DFT results

With HSE06, we obtain for YbZnPb [P63mc] a computed VBM–CBM gap of 0.0 eV. Calculations on V<sub>5</sub>S<sub>8</sub> [P312] with HSE06 yield a computed VBM–CBM gap of 0.0 eV. Calculations on GdNp2O2Se3 [I4/mmm] with HSE06 yield a computed VBM–CBM gap of 0.0 eV. With HSE06, we obtain for La<sub>4</sub>S<sub>2</sub>TeSeH<sub>4</sub> [C2/m] a computed VBM–CBM gap of 2.7 eV. Calculations on AgAu5O4 [C2/m] with mTASK yield a computed VBM–CBM gap of 0.0 eV. With r²SCAN+rVV10, we obtain for Hg<sub>3</sub>Po<sub>2</sub>Br<sub>2</sub> [I2<sub>1</sub>3] a computed VBM–CBM gap of 1.7 eV. Calculations on Ba<sub>4</sub>WN<sub>4</sub>Cl<sub>2</sub> [P2<sub>1</sub>/m] with HSE06 yield a computed VBM–CBM gap of 3.3 eV. Calculations on Y<sub>4</sub>AsS<sub>3</sub> [I4/mmm] (lattice parameters set to Y<sub>4</sub>SbS<sub>3</sub> values) with HSE06 yield a computed VBM–CBM gap of 0.0 eV.